DFT results

When GeOF2 (Pnna) is calculated with r2SCAN+rVV10, the cell volume is 227.2 Å³ and the number of atoms in the cell is 16. When WTiSe4 (Cmmm) is calculated with PET-MAD-S 1.6 (machine-learned potential), the unit cell volume is 266.7 Å³ and the number of atoms in the cell is 12.